Calculated properties

Ba$_2$SSe$_3$ in P1, #1 by r²SCAN+rVV10 → vibrational contribution to the entropy at 50 K 46.2 J/(mol K), vibrational contribution to the entropy at 100 K 112.8 J/(mol K), vibrational contribution to the entropy at 200 K 202.2 J/(mol K), vibrational contribution to the entropy at 298 K 258.6 J/(mol K), vibrational contribution to the entropy at 600 K 361.2 J/(mol K), vibrational contribution to the entropy at 1000 K 436.8 J/(mol K)
Ag$_2$PSbSr$_2$ in P-6m2, #187 by r²SCAN+rVV10 → vibrational contribution to the entropy at 50 K 42.6 J/(mol K), vibrational contribution to the entropy at 100 K 108.0 J/(mol K), vibrational contribution to the entropy at 200 K 198.0 J/(mol K), vibrational contribution to the entropy at 298 K 255.0 J/(mol K), vibrational contribution to the entropy at 600 K 357.6 J/(mol K), vibrational contribution to the entropy at 1000 K 433.8 J/(mol K)
AgTa$_3$O$_8$ (silver tantalum oxide) in Ibam, #72 by r2SCAN meta-GGA → vibrational contribution to the entropy at 50 K 24 J/(mol K), vibrational contribution to the entropy at 100 K 74 J/(mol K), vibrational contribution to the entropy at 200 K 172 J/(mol K), vibrational contribution to the entropy at 298 K 254 J/(mol K), vibrational contribution to the entropy at 600 K 432 J/(mol K), vibrational contribution to the entropy at 1000 K 576 J/(mol K)
B$_2$F$_8$Ni in C2/c, #15 by r²SCAN+U+rVV10 → vibrational contribution to the entropy at 50 K 25 J/(mol K), vibrational contribution to the entropy at 100 K 69 J/(mol K), vibrational contribution to the entropy at 200 K 151 J/(mol K), vibrational contribution to the entropy at 298 K 217 J/(mol K), vibrational contribution to the entropy at 600 K 367 J/(mol K), vibrational contribution to the entropy at 1000 K 496 J/(mol K)
LiSmEu2O4 in Pnma by r2SCAN meta-GGA → vibrational contribution to the entropy at 50 K 19.2 J/(mol K), vibrational contribution to the entropy at 100 K 60.8 J/(mol K), vibrational contribution to the entropy at 200 K 140.8 J/(mol K), vibrational contribution to the entropy at 298 K 203.2 J/(mol K), vibrational contribution to the entropy at 600 K 330.4 J/(mol K), vibrational contribution to the entropy at 1000 K 429.6 J/(mol K)
TiRhSi (titanium rhodium silicide) in Pnma, #62 by r2SCAN meta-GGA → vibrational contribution to the entropy at 50 K 4.2 J/(mol K), vibrational contribution to the entropy at 100 K 19.8 J/(mol K), vibrational contribution to the entropy at 200 K 52.5 J/(mol K), vibrational contribution to the entropy at 298 K 77.4 J/(mol K), vibrational contribution to the entropy at 600 K 126.3 J/(mol K), vibrational contribution to the entropy at 1000 K 163.8 J/(mol K)
Mg2TeO5 in C2/c by r2SCAN meta-GGA → vibrational contribution to the entropy at 50 K 4.0 J/(mol K), vibrational contribution to the entropy at 100 K 22.4 J/(mol K), vibrational contribution to the entropy at 200 K 73.6 J/(mol K), vibrational contribution to the entropy at 298 K 124.0 J/(mol K), vibrational contribution to the entropy at 600 K 239.2 J/(mol K), vibrational contribution to the entropy at 1000 K 335.2 J/(mol K)
D011 Al$_3$Ni by r2SCAN meta-GGA → vibrational contribution to the entropy at 50 K 3.6 J/(mol K), vibrational contribution to the entropy at 100 K 20.8 J/(mol K), vibrational contribution to the entropy at 200 K 62.8 J/(mol K), vibrational contribution to the entropy at 298 K 96.0 J/(mol K), vibrational contribution to the entropy at 600 K 161.2 J/(mol K), vibrational contribution to the entropy at 1000 K 210.8 J/(mol K) [experiment: standard entropy 110.7 J/(mol K) (orthorhombic, 298 K)]
intermetallic Nb$_7$Co$_6$ in R-3m, #166 by r2SCAN meta-GGA → vibrational contribution to the entropy at 50 K 25 J/(mol K), vibrational contribution to the entropy at 100 K 114 J/(mol K), vibrational contribution to the entropy at 200 K 281 J/(mol K), vibrational contribution to the entropy at 298 K 398 J/(mol K), vibrational contribution to the entropy at 600 K 616 J/(mol K), vibrational contribution to the entropy at 1000 K 780 J/(mol K)
YCuF$_6$ (yttrium copper fluoride) in R-3, #148 by r2SCAN meta-GGA → vibrational contribution to the entropy at 50 K 17.6 J/(mol K), vibrational contribution to the entropy at 100 K 57.6 J/(mol K), vibrational contribution to the entropy at 200 K 135.2 J/(mol K), vibrational contribution to the entropy at 298 K 197.6 J/(mol K), vibrational contribution to the entropy at 600 K 324.0 J/(mol K), vibrational contribution to the entropy at 1000 K 423.2 J/(mol K)
CuAl$_2$Cl$_8$ (copper aluminum chloride) in P2$_1$/c, #14 by r²SCAN+rVV10 → vibrational contribution to the entropy at 50 K 63 J/(mol K), vibrational contribution to the entropy at 100 K 151 J/(mol K), vibrational contribution to the entropy at 200 K 284 J/(mol K), vibrational contribution to the entropy at 298 K 376 J/(mol K), vibrational contribution to the entropy at 600 K 557 J/(mol K), vibrational contribution to the entropy at 1000 K 694 J/(mol K)
Ca3Zr2SnN6 in C2/m by r2SCAN meta-GGA → vibrational contribution to the entropy at 50 K 10 J/(mol K), vibrational contribution to the entropy at 100 K 49 J/(mol K), vibrational contribution to the entropy at 200 K 148 J/(mol K), vibrational contribution to the entropy at 298 K 234 J/(mol K), vibrational contribution to the entropy at 600 K 419 J/(mol K), vibrational contribution to the entropy at 1000 K 566 J/(mol K)